Computed values

Within DFT-r2SCAN, La₄Ga₂Ge₅ (P2/m) is found to have an unscreened Drude plasma energy of 2.94 eV, a minimum Drude plasma frequency over polarization directions of 2.34 eV, a lowest plasmon frequency of 13.53 eV, a quasi-static Q_LSPR (−ε1/ε2) at 633 nm of 0.01, a solar absorptivity of the opaque material of 46 % and a daylight transmission at 10 nm thickness of 27 %.
Sc₄MgAgIn₂ (R3̄m) was studied in DFT-r2SCAN, where its unscreened Drude plasma energy equals 2.36 eV, its lowest plasmon frequency equals 12.30 eV, its quasi-static Q_LSPR (−ε1/ε2) at 633 nm equals 0.10, its solar absorptivity of the opaque material equals 47 %, its daylight transmission at 10 nm thickness equals 29 % and its hyperbolic spectral bandwidth Δ(ħω) equals 0.00 eV.
Within DFT-r2SCAN, Ca₂Zn₄GeSi₃ (P4̄m2) is found to have an unscreened Drude plasma energy of 4.82 eV, a minimum Drude plasma frequency over polarization directions of 1.68 eV, a lowest plasmon frequency of 14.33 eV, a solar absorptivity of the opaque material of 45 %, a daylight transmission at 10 nm thickness of 20 % and a hyperbolic spectral bandwidth Δ(ħω) of 0.40 eV.
Hf₃Zr₂Sn (Cmmm) was studied in DFT-r2SCAN, where its unscreened Drude plasma energy equals 2.91 eV, its minimum Drude plasma frequency over polarization directions equals 2.38 eV, its lowest plasmon frequency equals 16.84 eV, its quasi-static Q_LSPR (−ε1/ε2) at 633 nm equals 0.05, its solar absorptivity of the opaque material equals 41 % and its daylight transmission at 10 nm thickness equals 26 %.